MACE-MPA-0 (machine-learned potential) gives In2AlN2As [Pm] a unit cell volume (Z = 2) of 208.2 Å³ and a volume per atom of 17.35 Å³.
r²SCAN+U predicts that NbFeBa$_2$O$_6$ [No. 194] has a unit cell volume (40 atoms) of 550.0 Å³.
r²SCAN gives cubic SnSrO$_3$ [No. 221] a unit cell volume (Z = 1) of 66.92 Å³ and a volume per atom of 13.38 Å³.
PBEsol gives TaPb$_2$ScO$_6$ [No. 14] a volume of the conventional unit cell of 263.7 Å³ and a number of atoms in the cell of 20.
PBEsol predicts that Ge$_7$Se$_6$Te [No. 12] has a volume of the conventional unit cell of 619.2 Å³, a number of formula units Z of 2 and a volume per atom of 22.11 Å³.
PET-MAD-S 1.6 (machine-learned potential) gives Bi2Sn3Sb6 [R3m] a volume of the conventional unit cell (hexagonal axes) of 1031 Å³ and a number of formula units Z of 3.
r²SCAN gives TiAl4 [I4/m] a unit-cell volume of 158.7 Å³, a number of formula units Z of 2 and a volume per atom of 15.87 Å³.
r²SCAN predicts that Ga2BAs3 [Imm2] has a volume of the conventional unit cell of 232.9 Å³, a number of formula units Z of 2 and a volume per atom of 19.41 Å³.